DFT results

At the DFT-PBE level, potassium nitrate [P-421m] shows a total magnetic moment per formula unit of 0.00 μ_B.
At the DFT-r2SCAN level, HfTaRu2O8 [C2/m] (remark: another spin order may be lower) shows a total magnetic moment per formula unit of 3.0 μ_B.
At the r2SCAN+rVV10 level, LiRhBi [F-43m] shows a total magnetic moment per formula unit of 0.00 μ_B.
According to DFT-r2SCAN, La2FeTe [R-3m] (remark: another spin order may be lower) has a total magnetic moment per formula unit of 0.78 μ_B.
According to DFT-r2SCAN, Er2Os [Pnma] (remark: 4f moments left out) has a total magnetic moment per formula unit of 0.00 μ_B.
According to DFT-PBE, KClF2 [R-3m] has a total magnetic moment per formula unit of 0.00 μ_B.
At the DFT-r2SCAN level, MgNb4O10 [P1] shows a total magnetic moment per formula unit of 0.00 μ_B.
At the optB86b-vdW level, Nb2WO6 [P42/mnm] shows a total magnetic moment per formula unit of 0.00 μ_B.
According to DFT-r2SCAN, Fe2CoB2 [P4/mbm] has a total magnetic moment per formula unit of 6.27 μ_B.
According to DFT-PBEsol, Fe3Co3Pd2 [P4mm] (remark: another spin order may be lower) has a total magnetic moment per formula unit of 13.95 μ_B.
At the DFT-r2SCAN level, Zr28WAl13C14 [P-6] (remark: the magnetic order is undecided) shows a total magnetic moment per formula unit of 0.84 μ_B.
At the DFT-r2SCAN level, CoPt2Ni5 [I4/mmm] shows a total magnetic moment per formula unit of 6.12 μ_B.
At the DFT-r2SCAN level, W7N8 [P63/mmc] shows a total magnetic moment per formula unit of 0.00 μ_B.
At the DFT (LDA) level, TiMn2O6 [P-31m] (remark: not the ground state) shows a total magnetic moment per formula unit of 6.00 μ_B.
According to r2SCAN+U, ZrTi7V16O32 [I-42m] has a total magnetic moment per formula unit of 0.00 μ_B.
According to DFT-r2SCAN, TiNb3S6 [P6322] has a total magnetic moment per formula unit of 0.00 μ_B.